According to PBEsol, gold on the lead site (Au$_{Pb}$) (site 1 of 4) in Sn$_{3}$Pb$_{4}$S$_{6}$Se [#8] (1/12 substitution) (remark: doubtful) has a substitution energy of 1.57 eV.
According to PET-OMat-S (machine-learned potential), chromium on the aluminum site (Cr$_{Al}$) in AlTi$_{2}$C MAX phase (1/8 substitution) has a substitution energy of 2.02 eV.
At the HSE06 level, Pb substituting for Ti in MgTi2O4 [I41/amd] (1 in 8) shows a substitution energy of 5.72 eV.
According to PBEsol, dysprosium on the lutetium site (Dy$_{Lu}$) in scheelite-type lutetium orthovanadate (1/4 substitution) has a substitution energy of 0.23 eV.
At the PET-OMAD-S (machine-learned potential) level, zirconium on the hafnium site (Zr$_{Hf}$) (site 3 of 3) in Ti$_{2}$Hf$_{5}$C$_{7}$ [#2] (1/10 substitution) shows a substitution energy of 0.18 eV.
According to PET-OMat-S (machine-learned potential), silicon on the aluminum site (Si$_{Al}$) in MAX-phase AlTi$_{2}$N (1/8 substitution) has a substitution energy of -0.12 eV.
At the PBEsol level, magnesium on the indium site (Mg$_{In}$) in CrInO$_{2}$ [#166] (1/7 substitution) shows a substitution energy of -1.21 eV.
At the r2SCAN level, ruthenium on the tungsten site (Ru$_{W}$) in scheelite-type barium tungstate [#88] (1/4 substitution) (remark: doubtful) shows a substitution energy of 6.43 eV.
According to r2SCAN, antimony on the palladium site (Sb$_{Pd}$) in Al$_{2}$Pd [#225] (1/16 substitution) (remark: doubtful) has a substitution energy of 1.83 eV.
At the mBEEF level, cadmium on the indium site (Cd$_{In}$) in InNi$_{4}$Zr [#216] (1/4 substitution) (remark: doubtful: it includes the strain energy of another functional's geometry) shows a substitution energy of 0.32 eV.
According to r2SCAN+rVV10, arsenic on the silver site (As$_{Ag}$) in AgNCO [#11] (1/8 substitution) has a substitution energy of 1.90 eV.
According to SevenNet-0 (machine-learned potential), boron on the phosphorus site (B$_{P}$) in PdSrP [#109] (1/10 substitution) has a substitution energy of 1.89 eV.
According to PBEsol, arsenic on the tantalum site (As$_{Ta}$) in ferroelectric lithium tantalate (1/8 substitution) (remark: doubtful: two programs disagree under PBEsol) has a substitution energy of 6.32 eV.
At the PBEsol level, indium on the gallium site (In$_{Ga}$) (8-fold site) in Ga$_{2}$LaSr [#2] (1/16 substitution) shows a substitution energy of 0.17 eV.
According to PBEsol, calcium on the zinc site (Ca$_{Zn}$) in 2H-zinc(II) sulfide (1/18 substitution) has a substitution energy of -1.61 eV.
According to vdW-DF-cx, lithium on the copper site (Li$_{Cu}$) in chalcopyrite copper gallium telluride [#122] (1/8 substitution) (remark: doubtful: it includes the strain energy of another functional's geometry) has a substitution energy of -1.67 eV.
At the PET-OMat-S (machine-learned potential) level, chromium on the vanadium site (Cr$_{V}$) in 211 MAX phase vanadium aluminum carbide (1/16 substitution) shows a substitution energy of 0.71 eV.
According to vdW-DF-cx, bismuth on the selenium site (Bi$_{Se}$) (site 3 of 7) in Mo$_{3}$TiSe$_{7}$Te [#1] (1/14 substitution) (remark: doubtful: it includes the strain energy of another functional's geometry) has a substitution energy of 2.02 eV.
According to r2SCAN+SOC, thallium on the indium site (Tl$_{In}$) (site 1 of 2) in SnInSb [#160] (1/8 substitution) has a substitution energy of 0.05 eV.
According to TM, zinc on the magnesium site (Zn$_{Mg}$) in Pd$_{2}$ScMg$_{2}$ [#164] (1/12 substitution) (remark: doubtful: it includes the strain energy of another functional's geometry) has a substitution energy of 0.19 eV.
According to PBEsol, Pb substituting for Ge (6-fold site) in U3Cu4Ge4 [C2/m] (1 in 12) has a substitution energy of 1.32 eV.
At the r2SCAN level, tin on the aluminum site (Sn$_{Al}$) in AlZr$_{3}$C$_{2}$ MAX phase [#194] (1/6 substitution) shows a substitution energy of -0.87 eV.
At the PBEsol level, calcium on the magnesium site (Ca$_{Mg}$) in InAuMg$_{2}$ [#123] (1/16 substitution) shows a substitution energy of -0.45 eV.
According to LDA, yttrium on the lead site (Y$_{Pb}$) in lead(IV) oxide [#62] (1/8 substitution) (remark: doubtful: it includes the strain energy of another functional's geometry) has a substitution energy of -5.76 eV.
According to PET-OMat-S (machine-learned potential), a substitutional rubidium impurity at the potassium site in K2AuBr4 [P4/mmm, #123] (substituted fraction x = 1/8) has a substitution energy of -0.04 eV.
At the optB88-vdW level, S substituting for O (next to 4 La) in La2Zr2O7 [Fd-3m] (1 in 28) (remark: doubtful: it includes the strain energy of another functional's geometry) shows a substitution energy of 5.80 eV.
According to rVV10, bromine on the sulfur site (Br$_{S}$) (6-fold site) in SnPbS$_{2}$ [#160] (1/14 substitution) has a substitution energy of 0.26 eV.
At the r2SCAN level, tin on the palladium site (Sn$_{Pd}$) in Pd$_{2}$Ti [#139] (1/18 substitution) shows a substitution energy of -0.30 eV.
At the PBEsol level, sulfur on the oxygen site (S$_{O}$) in BaB$_{2}$GeO$_{6}$ [#148] (1/24 substitution) shows a substitution energy of 3.89 eV.
At the HSE06 level, antimony on the molybdenum site (Sb$_{Mo}$) (site 1 of 2) in SnVMo$_{2}$S$_{8}$ [#156] (1/6 substitution) (remark: doubtful: it includes the strain energy of another functional's geometry) shows a substitution energy of 4.72 eV.
According to r2SCAN+D3(BJ), chlorine on the oxygen site (Cl$_{O}$) (site 3 of 3) in InCuO$_{3}$ [#160] (1/21 substitution) (remark: doubtful: it includes the strain energy of another functional's geometry) has a substitution energy of 1.58 eV.
At the mBEEF level, iron on the antimony site (Fe$_{Sb}$) (next to 3 Se and 3 Te) in Sb$_{2}$Se$_{2}$Te [#160] (1/14 substitution) (remark: doubtful: it includes the strain energy of another functional's geometry) shows a substitution energy of 0.39 eV.